Within r2SCAN, GaGe (F-43m) is found to have a total magnetic moment per formula unit of 0.00 μB.
FeNi (P3m1) was studied in PBE (remark: another spin order may be lower), where its total magnetic moment per formula unit equals 3.20 μB.
Within r2SCAN, the hafnium gallium carbide Hf10Ga3C6 (No. 6) is found to have a total magnetic moment per formula unit of 0.00 μB.
Within PBE, Fe2Co3Ni3 (P-4m2) (remark: another spin order may be lower) is found to have a total magnetic moment per formula unit of 11.95 μB.
Within r2SCAN, the bismuth niobium oxide BiNbO4 (No. 15) is found to have a total magnetic moment per formula unit of 0.00 μB.
Within r2SCAN, the nickel oxide NiO2 (No. 12) is found to have a total magnetic moment per formula unit of 0.00 μB.
Within PBEsol, the Mn-Cr-Al compound MnCrAl6 (No. 123) (remark: another spin order may be lower) is found to have a total magnetic moment per formula unit of 2.89 μB.
the iron aluminum germanide Fe2AlGe (No. 225) was studied in r2SCAN, where its total magnetic moment per formula unit equals 0.00 μB.